DFT results

Ag2SiSe3 (Cc) by r2SCAN + spin-orbit coupling => S (undoped, highest-σ direction, 900 K) -786 uV/K, undoped Seebeck coefficient along the second-best conducting direction at 900 K -763 uV/K, Seebeck coefficient S of the undoped material at 900 K along the principal axis of lowest conductivity -508 uV/K
MnInWO6 (P42nm) by r2SCAN+U => occupation n_5d per W atom 2.9, occupied W 5d band centre relative to the VBM -5.46 eV, occupation n_2p per O atom 4.9, occupied O 2p band centre relative to the VBM -3.73 eV
orthorhombic Fe<sub>3</sub>Cu (Cmmm) by r2SCAN => CIELAB lightness L* 79, CIE 1976 a* coordinate 1, CIELAB b* 6, chroma (C*<sub>ab</sub>) 6
tetragonal YSc<sub>2</sub>InN<sub>4</sub> (I4/mmm) by PBEsol => lowest optical phonon frequency at Γ (imaginary shown as negative) 116.6 cm-1, mean κ<sub>lat</sub> (T = 300 K) 6.854 W/(m·K), 300 K lattice thermal conductivity (LTC) transverse to the c axis 7.194 W/(m·K), phonon thermal conductivity along the c-axis at 300 K 6.174 W/(m·K), Tr(κ<sub>L</sub>)/3 at 300 K with zero isotopic mass variance 6.856 W/(m·K)